Calculated properties

Hf5K4O12 (No. 164); HSE06; high-frequency dielectric constant 3.49; refr. index 1.87; double refraction 0.013; electronic zero-frequency reflectivity R(0) 0.092; electronic polarizability volume 32.5 Å³ per formula unit
Cr2Ir9Ni (No. 123), 193Ir Mössbauer spectroscopy; r2SCAN; ⟨δ⟩ relative to Ir metal 0.57 mm/s
MgMn2O12Si4 (No. 5); r2SCAN+U; elastic constant C44 71.5 GPa; elastic constant C55 70.6 GPa; elastic constant C66 77.0 GPa; elastic constant C15 13.1 GPa; elastic constant C25 4.9 GPa; elastic constant C35 -3.4 GPa
alpha-B (No. 166), substitutional Pt atom (PtB) (7-fold site), substituted fraction x = 1/48; r2SCAN; energy of substitution 2.83 eV